Calculated properties

Task: estimate the r2SCAN+rVV10 result for trigonal Bi₂InTe₃ [P3m1, no. 156].
Answer: unit cell volume (Z = 3) 623.0 Å³ and volume per atom 34.61 Å³

Task: estimate the DFT-PBEsol result for EuGe2 [I4/mmm].
Answer: unit cell volume 143.8 Å³, number of atoms in the cell 6 and volume per atom 23.97 Å³

Task: estimate the MACE-MPA-0 (machine-learned potential) result for trigonal CaCu₂Se₂ [P3̄m1, no. 164].
Answer: unit cell volume 100.1 Å³, number of formula units Z 1 and volume per atom 20.01 Å³

Q: What does PET-OMAD-S (machine-learned potential) give for tetragonal BaCaZnAu₂ [I4̄m2, no. 119]?
A: The unit cell volume is 254.3 Å³ and the number of formula units Z is 2.

Q: What does DFT-PBEsol give for monoclinic NaLaZn₂Cd₂P₄ [Pm, no. 6]?
A: The unit cell volume (10 atoms) is 208.4 Å³.

Task: estimate the r2SCAN+rVV10 result for tetragonal sodium tetratungstate [I4̄m2, no. 119].
Answer: unit cell volume (Z = 2) 514.9 Å³ and volume per atom 13.55 Å³

Task: estimate the r2SCAN+U result for hexagonal Cu₄Co₃AlO₈ [P6₃/mmc, no. 194].
Answer: unit cell volume (Z = 2) 315.5 Å³ and volume per atom 9.860 Å³

Q: What does DFT-r2SCAN give for tetragonal NbRu₂Cu [P4/mmm, no. 123]?
A: The unit cell volume (4 atoms) is 55.97 Å³.

Task: estimate the DFT-r2SCAN result for orthorhombic Zr₂AlSn₃ [Amm2, no. 38].
Answer: unit cell volume 261.5 Å³ and number of formula units Z 2

Q: What does DFT-r2SCAN give for rhombohedral Hf₅CN₄ [R3̄m, no. 166]?
A: The unit cell volume (hexagonal axes) is 353.4 Å³, the number of atoms in the cell is 30 and the volume per atom is 11.78 Å³.

Q: What does DFT-r2SCAN give for monoclinic MoSb₂Se [P2₁/c, no. 14]?
A: The unit cell volume (32 atoms) is 812.5 Å³ and the volume per atom is 25.39 Å³.

Task: estimate the PET-MAD-S 1.6 (machine-learned potential) result for trigonal CaInAlF₆ [P312, no. 149].
Answer: unit cell volume 151.5 Å³ and number of formula units Z 1